formula  theory  result
Zn (0001)/tetragonal PbTiO3 (210) interface  r²SCAN+rVV10  shortest distance across 2.00 Å; interface dipole 0.41 eV
Ta5B6 (010)/IrGe4 (10-11) interface  r²SCAN+rVV10  shortest distance across 2.06 Å
LaCuO3 (10-14)/CaTiO3 (001) interface  r²SCAN+rVV10  shortest distance across 1.95 Å; interface dipole 0.454 eV
TbTe (100)/PdP2O6 (010) interface  r²SCAN+rVV10  shortest distance across 2.21 Å
Pd2Si (10-10)/SiC2N4 (100) interface  r²SCAN+rVV10  shortest distance across 1.76 Å; interface dipole -1.62 eV
Nb3Pt (110)/PbSe (110) interface  r²SCAN+rVV10  shortest distance across 2.57 Å
ScGe2 (010)/CaMg2N2 (10-11) interface, lattice match 3  r²SCAN+rVV10  shortest distance across 1.86 Å; interface dipole 2.07 eV
Pm-3m HoTl(111) on P-3c1 Mg4Ta2O9(0001)  r²SCAN+rVV10  shortest distance across 2.41 Å; interface dipole 1.72 eV
YH2 (111)/Rb2O (111) interface  r²SCAN+rVV10  shortest distance across 2.87 Å; interface dipole 1.38 eV
I4/mmm In(101) on Fd-3m ZnAl2O4(111)  r²SCAN+rVV10  shortest distance across 2.24 Å
I-42m Zr3GeO8(101) on P-4m2 HgCdTe2(100) [zincblende (110)]  r²SCAN+rVV10  shortest distance across 2.23 Å
YPt2 (100)/SiO2 (001) [P4_12_12] interface  r²SCAN+rVV10  shortest distance across 2.13 Å
Pm-3m ThRh3(110) on Fm-3m CaS(100), fit 2  r²SCAN+rVV10  shortest distance across 2.33 Å; interface dipole 1.28 eV
NbSb2 (20-1)/BaMg2Sb2 (10-11) interface  r²SCAN+rVV10  shortest distance across 2.91 Å; interface dipole 1.24 eV
MgAl2O4 (100)/Mg3NF3 (100) interface  r²SCAN+rVV10  shortest distance across 1.94 Å
Cu (111)/AuSn (0001) interface  r²SCAN+rVV10  shortest distance across 2.54 Å; contact potential 0.224 eV